When PbB2SiO6 [R-3] is calculated with LDA, the ε_∞ (isotropic average) is 3.944, the zero-frequency electronic refractive index (directional average) is 1.986 and the n_e − n_o is -0.047.
When Mg2SiGeN4 [Pc] is calculated with r2SCAN, the ε_∞ (isotropic average) is 4.341 and the zero-frequency electronic refractive index (directional average) is 2.083.